DFT results

Calculations on ordered Mg0.5Cd0.5SiAs2 in I-4 (-1.2% uniaxial strain along [110]) with r2SCAN meta-GGA yield a static permittivity of 12.

Calculations on AcBiOS2 in P4/nmm with r2SCAN shifted to the HSE06 gap + spin-orbit coupling yield a theoretical onset above band gap of 0.00 eV, an onset of direct absorption at 10 per μm of 1.43 eV, a direct absorption at 589 nm of 46 per μm and an efficiency of an ideal solar cell 0.5 μm thick by direct absorption of 25.7 %.

Calculations on K2CaNiF6 in Fm-3m with r2SCAN+U yield a net moment of 0.0 μB per atom.

Calculations on a vacant oxygen site (VO) in Sr2GeO4 (strontium orthogermanate) in P21/c (site 4e at 0.33 0.75 0.31) with HSE06 hybrid DFT (remark: further charges may be stable) yield an emission width at 300 K (electron capture at charge +1) of 0.69 eV.

With r2SCAN meta-GGA, we obtain for LaMnPN in P4/nmm a net moment of 0.5 μB per atom.

With r2SCAN meta-GGA, we obtain for LaRh2P2 in P4/nmm a plasma frequency of 3.24 eV, a rms Fermi velocity of 3.67 ×10⁵ m/s, a resistivity times mean free path of 19.0 ×10⁻¹⁶ Ω m², a lowest plasma frequency of 2.12 eV, a highest plasma frequency of 3.68 eV and a resistivity times mean free path along best axis of 15.2 ×10⁻¹⁶ Ω m².

Calculations on Ba2CuO2Br in R-3m with r2SCAN+rVV10 yield a field gradient Vzz (Br) of 2.05 ×10²¹ V/m², a field gradient's asymmetry (Br) of 0.00, a quadrupole coupling size (Br) of 15.3 MHz and a highest NQR line (Br) of 7.66 MHz.

With r2SCAN meta-GGA, we obtain for the CaCr2Al10(110) surface in P4/nmm (terminated by Al over Al and 2 Al and, on the other side, terminated by CaAl4 over Al and Al) a mean surface energy of 1.08 J/m² and a mean tensile surface stress averaged over directions of 1.0 N/m.